Ta2AlO6 (P42/mnm, #136) by r2SCAN meta-GGA => energy above the ground-state hull 34 meV/atom, cohesive energy of the solid 7.13 eV per atom, ρ_calc 8.36 g/cm3, SOC-corrected formation energy -3.066 eV per atom
Os2W12Nb2Ta2Hf (C2/m, #12), (60-1) face by r2SCAN meta-GGA => surface energy per unit area 3.5 J/m²
ZnHgMg2Se4 (I-42m, #121), (102) face, top layer ZnHgMg2Se4, then ZnHgMg2Se4 by r2SCAN+rVV10 => surface energy per unit area 0.5 J/m²
orthorhombic perovskite lanthanum indate, indium-on-lanthanum antisite defect by r2SCAN with HSE06 band edges => number of unpaired spins in charge state +2 0.00, number of unpaired spins in charge state +1 1, number of unpaired spins in charge state 0 0.00, number of unpaired spins in charge state -2 0.00
Pd3Se4 (R-3m), neutral Se vacancy (site 2 of 2), 28-atom cell by optB88-vdW => mean density of states in a window of roughly ±0.4 eV centred on EF 0.389 states/eV per atom
ScRhAu2 (P4/mmm), +3% uniaxial strain along [110], other dimensions held by AM05 => mean density of states in a window of roughly ±0.2 eV centred on EF 0.141 states/eV per atom, strain energy 10.36 meV/atom, applied uniaxial stress (σ > 0 for tension) 6.371 GPa
La3CuO6 (P2/m) by r2SCAN+U => calculated direct gap Eg^dir 1.40 eV
V2SnTl3F9 (P-3m1, #164) by r2SCAN+U => electron effective mass in the ab plane 1.1 m₀, electron effective mass along c 0.75 m₀
TaK3SeTe3 (R3m, #160) by DFT (PBEsol) => single-crystal elastic constant C44 5.98 GPa
paramontroseite VO2 (Pnma), at 600 K by r2SCAN+U => a-axis phonon thermal conductivity κph 5.3 W/m-K, lattice thermal conductivity along [010] 8.4 W/m-K, c-axis phonon thermal conductivity kph 3.6 W/m-K
PtAg3F7 (Cm, #8) by r2SCAN meta-GGA => bulk-to-shear modulus ratio 4.76, speed of longitudinal sound waves 3.00 km s⁻¹, transverse acoustic velocity 1.22 km s⁻¹, vm 1.38 km s⁻¹, Debye temperature θD 168 K, κ_min 0.51 W/m-K
C17H18OS2 (Iba2, #45) by r2SCAN+rVV10 => formation energy from the elements -0.1 eV per atom
GaCr5 (Cmmm, #65) by r2SCAN meta-GGA => max. atomic moment 2.66 μB, magnetization 0.43 T, magnitude of the spin polarisation P at the Fermi energy 31 %
Al7GaO12 (R-3, #148), (10-11) face, top layer 4 O, then GaAl3 by r2SCAN meta-GGA => shift of the outer O atoms toward the vacuum, relative to the slab midplane -0.04 angstrom
La6As3P2O (C2/m, #12) by r2SCAN+rVV10 => volume per atom 27 Å³ per atom
InBi2NaSe4 (R-3m, #166), (0001) face by r2SCAN+rVV10 => surface ionization potential 5.2 eV